First-principles data

TaN (tantalum nitride) (P63mc) by PBEsol -> cell volume V 51.10 Å³, number of atoms in the cell 4
intermetallic NbRuRhAl (I-4m2) by r2SCAN-L -> cell volume V (8 atoms) 119.1 Å³
PbSnAs2 (lead tin arsenide) (I-42d) by optB88-vdW -> cell volume V (16 atoms) 485.9 Å³, volume per atom 30.37 Å³
intermetallic NiAuCu2 (R3m) by HISS (remark: doubtful) -> cell volume V (hexagonal axes, 12 atoms) 164.6 Å³